Formula  Space group  System  Theory  Remark  Workfunction [eV]
RuCoNi  Pmm2  (010) surface, 5.3 Å film  PBEsol  -  4.89
Rb3Au3Zn4  P-3m1  (11-26) surface  r2SCAN  -  2.65
MoTa₃  -  (001) slab, ~11 Å thick ({332} of the parent cubic lattice), outermost Ta replaced by Hf  r2SCAN  -  3.49
Ni₂ErB₂  C2/c  (310) surface, terminated by NiB₂ over Er  r2SCAN  -  4.21
In₂AuBa₈  C2/m  (001) surface, 22.7 Å thick film  r²SCAN+D4+SOC  doubtful: the cells may differ in a second way, such as a distortion that only some of them made, so their differences needn't come from the stated change  2.13
IrTi₅  Cmmm  (041) surface  r2SCAN  -  3.60
Ni₂Y  P6₃/mmc  (101̄1) surface, without spin polarization  r2SCAN  -  2.87
Al₂Ga₂Sr  I4/mmm  (110) surface  r2SCAN  -  3.71
Pt₃Mg₃Ge₄  Im3̄m  (211) surface  r2SCAN  -  3.99
Cu₂SmGe₂  I4/mmm  (101) surface, terminated by Sm over Cu  r2SCAN  -  2.30
AlGa₂Zr  I4/mmm  (112) surface  r2SCAN  -  3.86
α-ThSi2-type lanthanum digermanide  I4₁/amd  (105) surface, terminated by Ge over La, Ge and Ge  r2SCAN  -  3.60
AlFe₂B₂ MAB phase  -  (010) surface, terminated by a half-occupied layer of Al over Fe  r2SCAN  -  4.40
Al₃MnTa₂  P6₃/mmc  (202̄1) surface  r2SCAN  -  4.29
Hf2AlN  R-3m  (10-14) surface, ending in Hf over AlN  r2SCAN  -  3.85
CuPtTa  Ama2  (010) surface  r2SCAN  -  4.89
Zn₄Rh₃Ni  P4/mmm  (111) surface, without spin polarization  r2SCAN  -  4.71
Al₆Co  Cmcm  (100) surface, without spin polarization  r²SCAN+rVV10  -  4.28
Sn₆PtSr₂  P3̄m1  (0001) surface, 18.0 Å thick film  LDA  doubtful: the cells may differ in a second way, such as a distortion that only some of them made, so their differences needn't come from the stated change  4.59
SrCaAg  I4mm  (100) surface, 3.8 Å film  PBEsol  doubtful: the cells may differ in a second way, such as a distortion that only some of them made, so their differences needn't come from the stated change  3.16
antiperovskite Mn3PdN  Pm-3m  (110) surface, ending in half a plane of Mn over MnPdN  r2SCAN  -  4.16
Hf2Te3  R-3  (2-1-16) surface  r²SCAN+rVV10  -  3.94
SnLa₄Se₃  I4/mmm  (100) surface, 12.3 Å thick film  HSE06  -  2.71
AgCa₂Sr  Cmcm  (001) surface, terminated by Ca over SrAg  r2SCAN  -  2.69